- MoVSi [P4/nmm]: DFT-r2SCAN unit cell volume 82.72 Å³, number of formula units Z 2, volume per atom 13.79 Å³
- CsKSe [F-43m]: DFT-PBEsol unit cell volume 515.8 Å³, number of formula units Z 4